{"compound": "AgPtTe4", "space_group": "P2/m, #10", "method": "r2SCAN+rVV10", "bulk elastic modulus [GPa]": 50}
{"compound": "Ge3TeSe2", "space_group": "P21/m", "method": "r2SCAN+rVV10", "mean atoms-in-molecules (AIM) charge on Ge [e]": 0.60, "mean atoms-in-molecules (AIM) charge on Te [e]": -0.39, "mean atoms-in-molecules (AIM) charge on Se [e]": -0.70}
{"compound": "AsBeNa(10-10)", "space_group": "P6_3/mmc, #194", "system": "outermost layer Be (out of BeAs), subsurface As (out of BeAs) and 2 Na, from the bulk band edges", "method": "r2SCAN meta-GGA", "surface IP [eV]": 3.22}
{"compound": "AlNiTi4", "space_group": "I422, #97", "method": "HSE06 hybrid DFT", "lowest zone-center optical phonon frequency (negative if imaginary) [cm-1]": 51.39}
{"compound": "BaS6", "space_group": "C2/c, #15", "method": "r2SCAN meta-GGA", "average electron effective mass [m0]": 1.03}
{"compound": "BaIn9Rh2", "space_group": "P6/mmm, #191", "system": "substitutional germanium on the indium site (Ge(In)) (10-fold site), substitution level 1/18", "method": "r2SCAN meta-GGA", "density of electronic states g(E) within roughly 0.4 eV on either side of the Fermi level [states/eV per atom]": 0.303}
{"compound": "Ga2PaRu3", "space_group": "P-3m1, #164", "method": "r2SCAN meta-GGA", "atomic volume [Å^3/atom]": 15.7}
{"compound": "S6SnTaV", "space_group": "P312, #149", "method": "HSE06+D3(BJ)", "computed E_gap [eV]": 0.00}